Ba3Ag2Zn2 (space group Immm) | DFT-r2SCAN | ΔE_hull 23 meV atom⁻¹ | energy of cohesion 2.34 eV per atom | density of states at the Fermi energy 0.82 per eV per atom | bare electronic specific heat coefficient γ 13.51 mJ/(mol K²) | mass density 5.43 g/cc
Ce8CoGa3 (space group P63mc) | DFT-r2SCAN | ΔE_hull 31 meV atom⁻¹ | energy of cohesion 4.09 eV per atom | density of states at the Fermi energy 1.38 per eV per atom | bare electronic specific heat coefficient γ 39.0 mJ/(mol K²) | mass density 7.72 g/cc
Y2IrCuGa4 (space group Amm2) | DFT-r2SCAN | ΔE_hull 4 meV atom⁻¹ | energy of cohesion 4.55 eV per atom | density of states at the Fermi energy 0.35 per eV per atom | bare electronic specific heat coefficient γ 6.56 mJ/(mol K²) | mass density 8.26 g/cc | ΔHf (incl. SOC) -0.717 eV per atom
L12 FeNi3 (space group Pm-3m) | DFT-r2SCAN | ΔE_hull 0.0 meV atom⁻¹ | energy of cohesion 4.79 eV per atom | density of states at the Fermi energy 0.61 per eV per atom | bare electronic specific heat coefficient γ 5.72 mJ/(mol K²) | mass density 8.87 g/cc
CrV2Te3Se (space group Cm) | DFT-r2SCAN | ΔE_hull 38 meV atom⁻¹ | energy of cohesion 3.81 eV per atom | density of states at the Fermi energy 0.24 per eV per atom | bare electronic specific heat coefficient γ 3.99 mJ/(mol K²) | mass density 6.22 g/cc | ΔHf (incl. SOC) -0.636 eV per atom
Cs2CrPu2Se6 (space group C2/m) | r2SCAN+rVV10 | ΔE_hull 58 meV atom⁻¹ | energy of cohesion 4.12 eV per atom | density of states at the Fermi energy 0.62 per eV per atom | bare electronic specific heat coefficient γ 16.1 mJ/(mol K²) | mass density 5.92 g/cc | ΔHf (incl. SOC) -1.490 eV per atom
CeNiNpS4 (space group P21/m) | DFT-r2SCAN | ΔE_hull 79 meV atom⁻¹ | energy of cohesion 5.26 eV per atom | density of states at the Fermi energy 0.34 per eV per atom | bare electronic specific heat coefficient γ 5.67 mJ/(mol K²) | mass density 6.57 g/cc | ΔHf (incl. SOC) -1.693 eV per atom
La3SiN (space group Pnma) | r2SCAN+rVV10 | ΔE_hull 19 meV atom⁻¹ | energy of cohesion 5.45 eV per atom | density of states at the Fermi energy 0.83 per eV per atom | bare electronic specific heat coefficient γ 9.80 mJ/(mol K²) | mass density 6.12 g/cc
SrCuBiAs (space group P4/nmm) | r2SCAN+rVV10 | ΔE_hull 94 meV atom⁻¹ | energy of cohesion 3.54 eV per atom | density of states at the Fermi energy 0.50 per eV per atom | bare electronic specific heat coefficient γ 4.68 mJ/(mol K²) | mass density 7.26 g/cc | ΔHf (incl. SOC) -0.623 eV per atom
Zr2Al3C4 (space group P63/mmc) | DFT-r2SCAN | ΔE_hull 0.0 meV atom⁻¹ | energy of cohesion 6.45 eV per atom | density of states at the Fermi energy 0.10 per eV per atom | bare electronic specific heat coefficient γ 2.16 mJ/(mol K²) | mass density 4.79 g/cc [measured: Zr2Al3C4 (P63mc): density 4.73 g/cm³ (ceramic)]
Zr6Co5Ni (space group Immm) | DFT-r2SCAN | ΔE_hull 32 meV atom⁻¹ | energy of cohesion 5.51 eV per atom | density of states at the Fermi energy 0.60 per eV per atom | bare electronic specific heat coefficient γ 17.2 mJ/(mol K²) | mass density 7.55 g/cc
La2RhCu3Sn4 (space group P-4m2) | DFT-r2SCAN | ΔE_hull 37 meV atom⁻¹ | energy of cohesion 4.35 eV per atom | density of states at the Fermi energy 0.46 per eV per atom | bare electronic specific heat coefficient γ 10.8 mJ/(mol K²) | mass density 8.03 g/cc | ΔHf (incl. SOC) -0.551 eV per atom